Calculations on AuIrLa2 [Fm-3m] with r²SCAN+rVV10 yield a net magnetic moment of 0.00 μB/formula unit. Calculations on CoVTa5Sb [Pmm2] with PBEsol+SOC (remark: another spin order may be lower) yield a net magnetic moment of 1.61 μB/formula unit. With PBEsol+SOC, we obtain for Sc2YGdO6 [Pmn2_1] (remark: another spin order may be lower) a net magnetic moment of 6.95 μB/formula unit. Calculations on Ga4CdSb4Se [R3m] with r²SCAN+rVV10 yield a net magnetic moment of 0.00 μB/formula unit. With PBEsol+SOC, we obtain for ZnCoMn2 [F-43m] (remark: doubtful; another spin order may be lower) a net magnetic moment of 1.11 μB/formula unit. Calculations on In4NaBr5 [Immm] with r²SCAN+rVV10 yield a net magnetic moment of 0.00 μB/formula unit. Calculations on ScZrPt2 [P-3m1] with PBEsol yield a net magnetic moment of 0.00 μB/formula unit. With OFR2, we obtain for Co3Al [Pm-3m] a net magnetic moment of 4.00 μB/formula unit. Calculations on Ca2Cu5N3 [Amm2] with r2SCAN (remark: the magnetic order is undecided) yield a net magnetic moment of 0.12 μB/formula unit. With PBEsol, we obtain for Co2PtFe3 [Cmmm] (remark: another spin order may be lower) a net magnetic moment of 11.2 μB/formula unit. Calculations on SrHg2ZnO4 [I222] with HSEsol yield a net magnetic moment of 0.00 μB/formula unit. Calculations on PtEr [Cmcm] with r2SCAN (remark: 4f moments left out) yield a net magnetic moment of 0.00 μB/formula unit. Calculations on TiMg2O4 [P4_122] with r2SCAN yield a net magnetic moment of 0.00 μB/formula unit. With r²SCAN+U, we obtain for tavorite LiFe(SO4)F [P-1] a net magnetic moment of 0.00 μB/formula unit. With PBE, we obtain for Ru2SrB2 [I4/mmm] a net magnetic moment of 0.00 μB/formula unit. Calculations on ZrSr2Se4 [P2/c] with r2SCAN yield a net magnetic moment of 0.00 μB/formula unit. With PBEsol, we obtain for bixbyite Al2O3 [Ia-3] a net magnetic moment of 0.00 μB/formula unit. Calculations on AuMg3 [P6_3cm] with r2SCAN yield a net magnetic moment of 0.00 μB/formula unit. With LDA, we obtain for TiKPBr [R3m] (remark: another spin order may be lower) a net magnetic moment of 1.00 μB/formula unit. With LDA+U, we obtain for Ce2O2Te [P-3m1] (remark: another spin order may be lower) a net magnetic moment of 2.0 μB/formula unit. With HSE06, we obtain for LiSb3O8 [Immm] a net magnetic moment of 0.00 μB/formula unit. Calculations on MnScN2 [C2/m] with r2SCAN (remark: the magnetic order is undecided) yield a net magnetic moment of 0.00 μB/formula unit. With PBEsol, we obtain for AlTiGe [P-62m] a net magnetic moment of 0.18 μB/formula unit. With HSE06, we obtain for CuSi2P3 [Cc] a net magnetic moment of 0.00 μB/formula unit.